Calculated properties

[DFT-r2SCAN] Sr3ScRhO6 (R-3c): ∂Pa/∂T at constant strain at 300 K = 4.1 MPa/K, thermal pressure coefficient along the b axis at 300 K = 4.1 MPa/K, thermal pressure slope ∂Pth/∂T along c at 300 K = 3.5 MPa/K
[r2SCAN+rVV10] MoSeS (P-3m1): ∂Pa/∂T at constant strain at 300 K = 1.8 MPa/K, thermal pressure coefficient along the b axis at 300 K = 1.8 MPa/K, thermal pressure slope ∂Pth/∂T along c at 300 K = 0.47 MPa/K